First-principles data

K₃PuBr₇ (space group Cm) by HSE06 => calculated lowest direct bandgap 1.21 eV
Ba₃MoO₆ (space group P2₁/c) by r²SCAN => B/G ratio 3.37, longitudinal sound velocity vL 4.91 km/s, transverse acoustic velocity 2.27 km/s, average elastic wave velocity vm 2.55 km/s, Debye characteristic temperature 296 K, κ_min 0.80 W m⁻¹ K⁻¹
Cu₂HgSnSe₂S₂ (space group C2), electrons in the conduction band by HSE06 + spin-orbit coupling => S (900 K, doping 1e+18 cm⁻³) -226 μV K⁻¹, S (900 K, doping 1e+19 cm⁻³) -167 μV K⁻¹, S (900 K, doping 1e+20 cm⁻³) -80 μV K⁻¹
Zr2Pt2AlSb (space group I-42d) by r²SCAN => volume per atom 20.8 Å³ per atom
ScAgSn₂ (space group P4/mmm) by r²SCAN => bandwidth of hyperbolic dispersion 0.00 eV, mean interband ε″ (800–2500 nm) 41
CrPd₃Au (space group C2/c) by r²SCAN (remark: not the ground state) => electronic DOS in a window of about ±0.2 eV centered on the Fermi energy 1.011 states/eV per atom, spin polarization around the Fermi energy 59.26 %, highest spin magnetic moment among all atomic sites 3.575 μB
Fr₂CrVS₄ (space group Fddd) by r2SCAN+rVV10 => S quadrupolar coupling constant CQ (absolute value) 3.16 MHz, highest ν_NQR(S) 1.63 MHz
C₅H₅N₆NaO (space group P2₁/c) by r2SCAN+rVV10 => splitting of the top two valence bands 0.00 eV
Mo₂Zn₉Al₃ (space group P-3m1) by r²SCAN => σ_abs/V for a small spherical nanoparticle in water at λ = 400–700 nm 8.0 μm²/μm³, σ_abs/V for a small spherical nanoparticle in water at λ = 700–1350 nm 7.7 μm²/μm³
magnesium ultraphosphate (space group Cmce) by r²SCAN => avg. Bader charge (Mg) 1.81 e, avg. Bader charge (P) 3.88 e, avg. Bader charge (O) -1.58 e
Na₂Au₃TlAs₂ (space group R-3m) by r²SCAN => volume per atom 23.6 Å³ per atom
ScIrO₄ (space group P2₁/c) by HSE06 => average electron effective mass 3.30 m₀